r2SCAN gives V$_{7}$Ni [Im-3m] a formation energy relative to the convex hull of 33 meV per atom, an E$_{coh}$ of 4.72 eV per atom, a total DOS at the Fermi energy of 0.94 per eV per atom, a Sommerfeld constant without mass enhancement of 17.68 mJ/(mol K²) and a crystal density of 6.71 g/cm3.
r2SCAN gives CaCuSn$_{4}$ [Cmcm] a formation energy relative to the convex hull of 86 meV per atom, an E$_{coh}$ of 3.36 eV per atom, a total DOS at the Fermi energy of 0.44 per eV per atom, a Sommerfeld constant without mass enhancement of 6.24 mJ/(mol K²), a crystal density of 6.39 g/cm3 and a ΔH$_{f}$ (incl. SOC) of -0.190 eV per atom.
r2SCAN gives Hf6Co16Si7 [Fm-3m] a formation energy relative to the convex hull of 0.0 meV per atom, an E$_{coh}$ of 5.66 eV per atom, a total DOS at the Fermi energy of 0.39 per eV per atom, a Sommerfeld constant without mass enhancement of 26.4 mJ/(mol K²), a crystal density of 10.17 g/cm3 and a ΔH$_{f}$ (incl. SOC) of -0.608 eV per atom.
r2SCAN gives Ca$_{3}$Ni$_{2}$Si$_{4}$ [C2/m] a formation energy relative to the convex hull of 43 meV per atom, an E$_{coh}$ of 4.39 eV per atom, a total DOS at the Fermi energy of 0.33 per eV per atom, a Sommerfeld constant without mass enhancement of 7.11 mJ/(mol K²) and a crystal density of 3.28 g/cm3.
r2SCAN+rVV10 gives CsCeCoSe3 [Cmcm] a formation energy relative to the convex hull of 0.0 meV per atom, an E$_{coh}$ of 4.49 eV per atom, a total DOS at the Fermi energy of 0.41 per eV per atom, a Sommerfeld constant without mass enhancement of 5.82 mJ/(mol K²) and a crystal density of 5.17 g/cm3.
r2SCAN gives MgPd$_{5}$Cu$_{2}$ [I4/mmm] a formation energy relative to the convex hull of 35 meV per atom, an E$_{coh}$ of 4.02 eV per atom, a total DOS at the Fermi energy of 0.63 per eV per atom, a Sommerfeld constant without mass enhancement of 11.76 mJ/(mol K²) and a crystal density of 9.99 g/cm3.
r2SCAN gives Mg$_{3}$Pd$_{6}$Pt [P2$_{1}$/m] a formation energy relative to the convex hull of 52 meV per atom, an E$_{coh}$ of 4.05 eV per atom, a total DOS at the Fermi energy of 0.50 per eV per atom, a Sommerfeld constant without mass enhancement of 11.8 mJ/(mol K²), a crystal density of 9.76 g/cm3 and a ΔH$_{f}$ (incl. SOC) of -0.504 eV per atom.
r2SCAN+rVV10 predicts that La$_{3}$BiAsO [P2$_{1}$/m] has a formation energy relative to the convex hull of 48 meV per atom, an E$_{coh}$ of 5.60 eV per atom, a total DOS at the Fermi energy of 0.41 per eV per atom, a Sommerfeld constant without mass enhancement of 5.82 mJ/(mol K²), a crystal density of 6.52 g/cm3 and a ΔH$_{f}$ (incl. SOC) of -2.068 eV per atom.
r2SCAN gives PdCr$_{2}$S$_{4}$ [Fd-3m] a formation energy relative to the convex hull of 83 meV per atom, an E$_{coh}$ of 4.07 eV per atom, a total DOS at the Fermi energy of 0.43 per eV per atom, a Sommerfeld constant without mass enhancement of 7.14 mJ/(mol K²) and a crystal density of 4.54 g/cm3.
r2SCAN gives Sc$_{4}$WRu$_{5}$ [P4/mmm] a formation energy relative to the convex hull of 70 meV per atom, an E$_{coh}$ of 6.04 eV per atom, a total DOS at the Fermi energy of 0.49 per eV per atom, a Sommerfeld constant without mass enhancement of 11.6 mJ/(mol K²), a crystal density of 9.02 g/cm3 and a ΔH$_{f}$ (incl. SOC) of -0.482 eV per atom.
r2SCAN predicts that La$_{6}$CoNi$_{3}$ [P2$_{1}$/c] has a formation energy relative to the convex hull of 85 meV per atom, an E$_{coh}$ of 4.33 eV per atom, a total DOS at the Fermi energy of 0.91 per eV per atom, a Sommerfeld constant without mass enhancement of 21.5 mJ/(mol K²) and a crystal density of 6.57 g/cm3.
r2SCAN predicts that HfTiCu [I4mm] has a formation energy relative to the convex hull of 17 meV per atom, an E$_{coh}$ of 5.10 eV per atom, a total DOS at the Fermi energy of 0.49 per eV per atom, a Sommerfeld constant without mass enhancement of 3.48 mJ/(mol K²), a crystal density of 9.52 g/cm3 and a ΔH$_{f}$ (incl. SOC) of -0.120 eV per atom.
r2SCAN gives Sc2Se [P-3m1] a formation energy relative to the convex hull of 60 meV per atom, an E$_{coh}$ of 4.69 eV per atom, a total DOS at the Fermi energy of 0.74 per eV per atom, a Sommerfeld constant without mass enhancement of 5.22 mJ/(mol K²) and a crystal density of 4.12 g/cm3.
r2SCAN gives Ca3Ir2Ge4 [C2/m] a formation energy relative to the convex hull of 30 meV per atom, an E$_{coh}$ of 4.72 eV per atom, a total DOS at the Fermi energy of 0.44 per eV per atom, a Sommerfeld constant without mass enhancement of 9.36 mJ/(mol K²), a crystal density of 7.10 g/cm3 and a ΔH$_{f}$ (incl. SOC) of -0.707 eV per atom.
r2SCAN predicts that CrFe$_{14}$Ge [Cmmm] has a formation energy relative to the convex hull of 41 meV per atom, an E$_{coh}$ of 4.54 eV per atom, a total DOS at the Fermi energy of 0.62 per eV per atom, a Sommerfeld constant without mass enhancement of 23.5 mJ/(mol K²) and a crystal density of 7.89 g/cm3.
r2SCAN gives Hf2Al6Ge [C2/m] a formation energy relative to the convex hull of 114 meV per atom, an E$_{coh}$ of 4.52 eV per atom, a total DOS at the Fermi energy of 0.43 per eV per atom, a Sommerfeld constant without mass enhancement of 9.18 mJ/(mol K²), a crystal density of 6.34 g/cm3 and a ΔH$_{f}$ (incl. SOC) of -0.276 eV per atom.
r2SCAN+U+rVV10 predicts that Cs$_{3}$RbMn$_{2}$Br$_{9}$ [P-3m1] has a formation energy relative to the convex hull of 55 meV per atom, a total DOS at the Fermi energy of 0.17 per eV per atom, a Sommerfeld constant without mass enhancement of 5.9 mJ/(mol K²) and a crystal density of 4.06 g/cm3.
r2SCAN gives LaNi$_{5}$Si$_{2}$ [Immm] a formation energy relative to the convex hull of 59 meV per atom, an E$_{coh}$ of 5.10 eV per atom, a total DOS at the Fermi energy of 0.51 per eV per atom, a Sommerfeld constant without mass enhancement of 9.60 mJ/(mol K²) and a crystal density of 7.31 g/cm3.
r2SCAN predicts that Co$_{3}$AuSi$_{6}$ [R-3m] has a formation energy relative to the convex hull of 53 meV per atom, an E$_{coh}$ of 4.87 eV per atom, a total DOS at the Fermi energy of 0.39 per eV per atom, a Sommerfeld constant without mass enhancement of 9.1 mJ/(mol K²), a crystal density of 6.71 g/cm3 and a ΔH$_{f}$ (incl. SOC) of -0.312 eV per atom.
r2SCAN predicts that CaYGa [Pnma] has a formation energy relative to the convex hull of 21 meV per atom, an E$_{coh}$ of 3.50 eV per atom, a total DOS at the Fermi energy of 0.08 per eV per atom, a Sommerfeld constant without mass enhancement of 0.57 mJ/(mol K²) and a crystal density of 4.08 g/cm3.
r2SCAN+rVV10 predicts that CoPtTe4 [P2/m] has a formation energy relative to the convex hull of 7 meV per atom, an E$_{coh}$ of 3.83 eV per atom, a total DOS at the Fermi energy of 0.27 per eV per atom, a Sommerfeld constant without mass enhancement of 3.90 mJ/(mol K²), a crystal density of 8.91 g/cm3 and a ΔH$_{f}$ (incl. SOC) of -0.297 eV per atom.
r2SCAN predicts that Sr$_{2}$PtIn$_{2}$ [C2/m] has a formation energy relative to the convex hull of 35 meV per atom, an E$_{coh}$ of 3.54 eV per atom, a total DOS at the Fermi energy of 0.55 per eV per atom, a Sommerfeld constant without mass enhancement of 6.45 mJ/(mol K²), a crystal density of 6.78 g/cm3 and a ΔH$_{f}$ (incl. SOC) of -0.712 eV per atom.
r2SCAN predicts that NbRh$_{2}$Al$_{3}$ [P4/mmm] has a formation energy relative to the convex hull of 30 meV per atom, an E$_{coh}$ of 5.57 eV per atom, a total DOS at the Fermi energy of 0.39 per eV per atom, a Sommerfeld constant without mass enhancement of 5.46 mJ/(mol K²) and a crystal density of 7.32 g/cm3.
r2SCAN+rVV10 predicts that Ca$_{2}$Bi$_{3}$ [Pnna] has a formation energy relative to the convex hull of 8 meV per atom, an E$_{coh}$ of 3.17 eV per atom, a total DOS at the Fermi energy of 0.25 per eV per atom, a Sommerfeld constant without mass enhancement of 2.90 mJ/(mol K²), a crystal density of 7.37 g/cm3 and a ΔH$_{f}$ (incl. SOC) of -0.732 eV per atom.
r2SCAN gives Sc$_{4}$ZnAl$_{3}$ [R-3m] a formation energy relative to the convex hull of 1 meV per atom, an E$_{coh}$ of 4.01 eV per atom, a total DOS at the Fermi energy of 0.43 per eV per atom, a Sommerfeld constant without mass enhancement of 8.16 mJ/(mol K²) and a crystal density of 3.56 g/cm3.
r2SCAN gives Y$_{6}$AgS$_{4}$ [Cmcm] a formation energy relative to the convex hull of 0.0 meV per atom, an E$_{coh}$ of 5.32 eV per atom, a total DOS at the Fermi energy of 0.50 per eV per atom, a Sommerfeld constant without mass enhancement of 12.9 mJ/(mol K²) and a crystal density of 5.01 g/cm3.
r2SCAN gives Ni$_{5}$ZnGa$_{2}$ [I4/mmm] a formation energy relative to the convex hull of 67 meV per atom, an E$_{coh}$ of 4.06 eV per atom, a total DOS at the Fermi energy of 0.52 per eV per atom, a Sommerfeld constant without mass enhancement of 9.68 mJ/(mol K²) and a crystal density of 9.05 g/cm3.
r2SCAN predicts that ScZrRh$_{6}$ [P6$_{3}$/mmc] has a formation energy relative to the convex hull of 34 meV per atom, an E$_{coh}$ of 5.95 eV per atom, a total DOS at the Fermi energy of 0.97 per eV per atom, a Sommerfeld constant without mass enhancement of 18.32 mJ/(mol K²) and a crystal density of 10.4 g/cm3.
r2SCAN gives Mg$_{2}$Ni$_{6}$C [P4/mmm] a formation energy relative to the convex hull of 65 meV per atom, an E$_{coh}$ of 4.44 eV per atom, a total DOS at the Fermi energy of 0.14 per eV per atom, a Sommerfeld constant without mass enhancement of 2.97 mJ/(mol K²) and a crystal density of 6.85 g/cm3.
r2SCAN gives Cr$_{5}$Ir [P4/mmm] a formation energy relative to the convex hull of 100 meV per atom, an E$_{coh}$ of 4.08 eV per atom, a total DOS at the Fermi energy of 0.75 per eV per atom, a Sommerfeld constant without mass enhancement of 10.56 mJ/(mol K²), a crystal density of 9.51 g/cm3 and a ΔH$_{f}$ (incl. SOC) of 0.016 eV per atom.
r2SCAN predicts that CaAsP [Pm] has a formation energy relative to the convex hull of 84 meV per atom, an E$_{coh}$ of 3.62 eV per atom, a total DOS at the Fermi energy of 0.011 per eV per atom, a Sommerfeld constant without mass enhancement of 0.09 mJ/(mol K²) and a crystal density of 3.71 g/cm3.
r2SCAN gives SrAgAu [P-6m2] a formation energy relative to the convex hull of 17 meV per atom, an E$_{coh}$ of 3.25 eV per atom, a total DOS at the Fermi energy of 0.32 per eV per atom, a Sommerfeld constant without mass enhancement of 2.25 mJ/(mol K²), a crystal density of 8.39 g/cm3 and a ΔH$_{f}$ (incl. SOC) of -0.554 eV per atom.